Calculated properties

Q: What does r2SCAN give for intermetallic Ca2Cu3Ga in #194?
A: The principal EFG component Vzz at the Ca site is 0.38 ×10²¹ V/m², the EFG asymmetry parameter η at the Ca site is 0.00, the absolute value of eQV_zz/h at the calcium nucleus is 0.378 MHz, the position of the highest-frequency peak in the calcium NQR spectrum is 0.081 MHz, the principal EFG component Vzz at the Cu site is 2.80 ×10²¹ V/m² and the EFG asymmetry parameter η at the Cu site is 0.94.

Task: estimate the Boltzmann equation in r2SCAN+rVV10 result for CuSc2Se4 in Fd-3m (remark: without scattering by electrons; metallic, and in good metals electrons carry most of the heat; the lattice part leaves out scattering by electrons, so may be too high).
Answer: κL,max/κL,min at 300 K (r2SCAN, BTE) 1.00, lattice contribution to the thermal conductivity along the least conducting axis at 300 K, calculated by solving the BTE with the r²SCAN functional 5.55 W m⁻¹ K⁻¹ and average lattice thermal conductivity at 300 K from the Boltzmann transport equation with r2SCAN 5.55 W m⁻¹ K⁻¹

Q: What does r2SCAN+rVV10 give for Sn3Sb in P4/mmm?
A: The D(EF) with spin-orbit interaction is 0.58 per eV per atom.

Q: What does r2SCAN give for hafnium cobalt ruthenium boride (Hf2CoRu5B2) in #127?
A: The per-atom electron population of the occupied B(2p) states is 2.5 and the centre of gravity of the occupied B 2p states with respect to the Fermi energy is -4.22 eV.

Q: What does r2SCAN give for intermetallic Ca2Ir3ZnGa4 in #115?
A: The volume per atom is 18.2 Å³ per atom.

Task: estimate the r2SCAN+rVV10 shifted to the HSE06 gap result for C6H6N4O8 in #2.
Answer: refractive index at 589 nm at 50° to the c axis 1.65, principal refractive index at 589 nm (48° from a) 1.75 and n (λ = 589 nm, E at 42° to b) 1.79

Task: estimate the r2SCAN+rVV10 with HSE06 band edges result for Ge-site Sb (Sb_{Ge}) in GeK2Se3 in #2.
Answer: zero-phonon line for hole capture in charge state -1 1.48 eV, Franck-Condon shift dFC for capture of a hole by a center of charge -1 0.54 eV, average phonon energy ⟨ħω⟩ for hole trapping at a defect of charge -1 16 meV, Huang–Rhys factor (lower bound) for hole capture in the -1 charge state 33.6, classical barrier for nonradiative hole capture in charge state -1 0.41 eV and free-to-bound emission peak (radiative hole capture, initial q = -1) 0.94 eV

Task: estimate the r2SCAN+rVV10 result for the (10-10) face of La3P2Te in #164 (top layer La (out of LaP), then P (out of LaP) and LaTe).
Answer: change in distance of the outermost La atoms from the slab midplane on relaxation -0.29 Å